DFT results

DFT (r2SCAN) predicts that tetragonal Sr2CuGa3Al4 (P-4m2) has an energy above the hull (EAH) of 49 meV per atom, an energy of cohesion of 3.42 eV atom⁻¹, a Fermi-level density of states of 0.28 per eV per atom, an unrenormalized Sommerfeld coefficient γ0 of 6.7 mJ/(mol K²) and a crystallographic density Dx of 4.50 g cm⁻³.
DFT (r2SCAN) gives tetragonal Li5Au2Tl (I4/mmm) an energy above the hull (EAH) of 16 meV per atom, an energy of cohesion of 2.50 eV atom⁻¹, a Fermi-level density of states of 0.33 per eV per atom, an unrenormalized Sommerfeld coefficient γ0 of 6.16 mJ/(mol K²), a crystallographic density Dx of 7.86 g cm⁻³ and an E_form (SOC) of -0.408 eV atom⁻¹.
DFT (r2SCAN) predicts that rhombohedral Ti7Co6 (R-3m) has an energy above the hull (EAH) of 157 meV per atom, an energy of cohesion of 4.92 eV atom⁻¹, a Fermi-level density of states of 0.79 per eV per atom, an unrenormalized Sommerfeld coefficient γ0 of 24.1 mJ/(mol K²) and a crystallographic density Dx of 6.65 g cm⁻³.
DFT (r2SCAN) gives monoclinic Cu2HgSiSe2S2 (C2) a Cv(50 K) of 67.2 J/(mol K), a Cv(100 K) of 120.0 J/(mol K), a Cv(200 K) of 166.4 J/(mol K), a Cv(298 K) of 182.4 J/(mol K), a Cv(600 K) of 195.2 J/(mol K) and a Cv(1000 K) of 197.6 J/(mol K).
DFT (r2SCAN) predicts that Ti2MnSi2 (P4/mbm) has an energy above the hull (EAH) of 27 meV per atom, an energy of cohesion of 5.08 eV atom⁻¹, a Fermi-level density of states of 0.49 per eV per atom, an unrenormalized Sommerfeld coefficient γ0 of 5.75 mJ/(mol K²) and a crystallographic density Dx of 4.74 g cm⁻³.
DFT (PBEsol) gives tetragonal ordered Sc0.25In0.25Al0.5N (I-4) a frequency of the lowest Γ-point optical mode (negative values denote imaginary frequencies) of 185.1 cm⁻¹, an average electronic part of the relative permittivity of 6.009, an αV/3 (300 K) of 3.249 ppm/°C, a mode-averaged Grüneisen parameter at T = 300 K of 0.711, a Cp at 300 K of 34.74 J/(mol K) and a standard entropy at 298.15 K of 29.88 J/(mol K).
PBEsol+DMFT gives MgCoGe (P4/nmm) a γ of 5.181 mJ/(mol K²).
DFT (r2SCAN) gives tetragonal Cr4Ru (I4/m) an energy above the hull (EAH) of 81 meV per atom, an energy of cohesion of 3.97 eV atom⁻¹, a Fermi-level density of states of 0.54 per eV per atom, an unrenormalized Sommerfeld coefficient γ0 of 6.40 mJ/(mol K²) and a crystallographic density Dx of 7.89 g cm⁻³.
DFT (r2SCAN) gives Rh2AuZn8 (C2/m) an energy above the hull (EAH) of 51 meV per atom, an energy of cohesion of 2.65 eV atom⁻¹, a Fermi-level density of states of 0.22 per eV per atom, an unrenormalized Sommerfeld coefficient γ0 of 5.7 mJ/(mol K²), a crystallographic density Dx of 9.84 g cm⁻³ and an E_form (SOC) of -0.286 eV atom⁻¹.
r2SCAN+rVV10 gives BiSbTe2S (R3m) a Cv(50 K) of 65.5 J/(mol K), a Cv(100 K) of 101.5 J/(mol K), a Cv(200 K) of 118.0 J/(mol K), a Cv(298 K) of 121.5 J/(mol K), a Cv(600 K) of 124.0 J/(mol K) and a Cv(1000 K) of 124.5 J/(mol K).
DFT (r2SCAN) predicts that tetragonal PaPd6Tl (P4/mmm) has an energy above the hull (EAH) of 0.0 meV per atom, an energy of cohesion of 4.74 eV atom⁻¹, a Fermi-level density of states of 0.14 per eV per atom, an unrenormalized Sommerfeld coefficient γ0 of 2.64 mJ/(mol K²), a crystallographic density Dx of 13.07 g cm⁻³ and an E_form (SOC) of -0.627 eV atom⁻¹.
DFT (r2SCAN) gives tetragonal ScHf2Ni9 (P4/mmm) an energy above the hull (EAH) of 16 meV per atom, an energy of cohesion of 5.34 eV atom⁻¹, a Fermi-level density of states of 0.38 per eV per atom, an unrenormalized Sommerfeld coefficient γ0 of 10.8 mJ/(mol K²), a crystallographic density Dx of 10.3 g cm⁻³ and an E_form (SOC) of -0.455 eV atom⁻¹.